Computed values

crystal & space group & functional & Ag-projected mean phonon frequency [cm-1] & Ir-projected mean phonon frequency [cm-1] & F-projected mean phonon frequency [cm-1] \\
\hline
Ag₆IrF₁₂ & No. 148 & r²SCAN & 101 & 185 & 240 \\